Computed values

Re2TeSeS2 in P-1, triclinic was studied in r2SCAN+rVV10, where its minimum rhenium–sulfur bond distance d_min equals 2.30 Å, its minimum rhenium–selenium bond distance d_min equals 2.49 Å and its minimum rhenium–tellurium bond distance d_min equals 2.75 Å.
CsEuZnS3 in Cmcm, orthorhombic was studied in r2SCAN+rVV10, where its minimum zinc–sulfur bond distance d_min equals 2.31 Å, its minimum europium–sulfur bond distance d_min equals 2.79 Å and its minimum cesium–sulfur bond distance d_min equals 3.50 Å.
FePdTeO6 in P4_2nm, tetragonal was studied in r²SCAN, where its minimum tellurium–oxygen bond distance d_min equals 1.94 Å, its minimum iron–oxygen bond distance d_min equals 1.98 Å and its minimum palladium–oxygen bond distance d_min equals 2.06 Å.
Hf3Ni4Si4 in Immm, orthorhombic was studied in r²SCAN, where its minimum nickel–silicon bond distance d_min equals 2.32 Å and its minimum hafnium–silicon bond distance d_min equals 2.69 Å.
Within r2SCAN+U, MnTiTeO6 in P-31c is found to have a minimum tellurium–oxygen bond distance d_min of 1.93 Å, a minimum titanium–oxygen bond distance d_min of 1.97 Å and a minimum manganese–oxygen bond distance d_min of 2.24 Å.
C14H8ClCrHgNO3 in P2_1, monoclinic was studied in r2SCAN+rVV10, where its minimum mercury–chlorine bond distance d_min equals 2.33 Å.
Within r²SCAN, Fe3Pd12Ag in P4/mmm, tetragonal is found to have a minimum iron–palladium bond distance d_min of 2.67 Å, a Pd–Pd nearest-neighbor distance of 2.71 Å and a minimum palladium–silver bond distance d_min of 2.75 Å.
YAgO3 in Pbcm, orthorhombic was studied in r²SCAN, where its minimum silver–oxygen bond distance d_min equals 1.97 Å and its minimum yttrium–oxygen bond distance d_min equals 2.29 Å.
Zr3SnN2 in P6_3/mmc, hexagonal was studied in r²SCAN, where its minimum zirconium–nitrogen bond distance d_min equals 2.28 Å and its minimum zirconium–tin bond distance d_min equals 3.07 Å.
K2AgPdF6 in Fm-3m, cubic was studied in r²SCAN, where its minimum palladium–fluorine bond distance d_min equals 2.06 Å, its minimum silver–fluorine bond distance d_min equals 2.24 Å and its minimum potassium–fluorine bond distance d_min equals 3.04 Å.
Within r²SCAN, LaRh2Si2 in I4/mmm, tetragonal is found to have a minimum rhodium–silicon bond distance d_min of 2.40 Å and a minimum lanthanum–silicon bond distance d_min of 3.21 Å.
KMnSnI5 in C2/c, monoclinic was studied in r2SCAN+U+rVV10, where its minimum manganese–iodine bond distance d_min equals 2.71 Å, its minimum tin–iodine bond distance d_min equals 3.07 Å and its minimum potassium–iodine bond distance d_min equals 3.48 Å.
Within r²SCAN, Sr7TiN6 in Pbcn, orthorhombic is found to have a minimum titanium–nitrogen bond distance d_min of 1.94 Å and a minimum strontium–nitrogen bond distance d_min of 2.51 Å.
Within r²SCAN, B8 AlAs is found to have a minimum aluminum–arsenic bond distance d_min of 2.63 Å.
Y7Rh2Pd2 in Imm2, orthorhombic was studied in r²SCAN, where its minimum yttrium–rhodium bond distance d_min equals 2.83 Å and its minimum yttrium–palladium bond distance d_min equals 2.87 Å.
Within r2SCAN+rVV10, Cs2AgCaCl6 in P4/mmm is found to have a minimum silver–chlorine bond distance d_min of 2.51 Å, a minimum calcium–chlorine bond distance d_min of 2.63 Å and a minimum cesium–chlorine bond distance d_min of 3.64 Å.
RbSO2F in P2_1/m, monoclinic was studied in r²SCAN, where its minimum sulfur–oxygen bond distance d_min equals 1.47 Å, its minimum sulfur–fluorine bond distance d_min equals 1.78 Å and its minimum rubidium–oxygen bond distance d_min equals 2.95 Å.
Cu2UO2(AsO4)2 in C2/m, monoclinic was studied in r2SCAN+U, where its minimum arsenic–oxygen bond distance d_min equals 1.66 Å, its minimum uranium–oxygen bond distance d_min equals 1.81 Å and its minimum copper–oxygen bond distance d_min equals 1.97 Å.
Within r2SCAN+rVV10, (NH4)2CdNi(SCN)6 in P2_1/c, monoclinic is found to have a minimum nitrogen–hydrogen bond distance d_min of 1.03 Å, a minimum carbon–nitrogen bond distance d_min of 1.17 Å, a minimum carbon–sulfur bond distance d_min of 1.64 Å, a minimum nickel–nitrogen bond distance d_min of 2.03 Å and a minimum cadmium–sulfur bond distance d_min of 2.70 Å.
Within r2SCAN+rVV10, Rb3PrPm2S6 in C2/m is found to have a minimum promethium–sulfur bond distance d_min of 2.84 Å, a minimum praseodymium–sulfur bond distance d_min of 2.88 Å and a minimum rubidium–sulfur bond distance d_min of 3.31 Å.
Ba2Ga5Al3 in P-4m2, tetragonal was studied in r²SCAN, where its minimum gallium–aluminum bond distance d_min equals 2.63 Å, its Ga–Ga nearest-neighbor distance equals 2.68 Å, its Al–Al nearest-neighbor distance equals 2.70 Å and its minimum barium–gallium bond distance d_min equals 3.47 Å.
Within r²SCAN, Y5Mg4Ru4 in I4/m, tetragonal is found to have a minimum magnesium–ruthenium bond distance d_min of 2.73 Å and a minimum yttrium–ruthenium bond distance d_min of 2.82 Å.
KCd4V3O12 in Cc, monoclinic was studied in r²SCAN, where its minimum vanadium–oxygen bond distance d_min equals 1.68 Å, its minimum cadmium–oxygen bond distance d_min equals 2.21 Å and its minimum potassium–oxygen bond distance d_min equals 2.66 Å.
C12H8CuN4S2 in C2/c, monoclinic was studied in r2SCAN+rVV10, where its minimum carbon–hydrogen bond distance d_min equals 1.08 Å, its minimum carbon–nitrogen bond distance d_min equals 1.18 Å, its minimum carbon–sulfur bond distance d_min equals 1.62 Å and its minimum copper–nitrogen bond distance d_min equals 1.93 Å.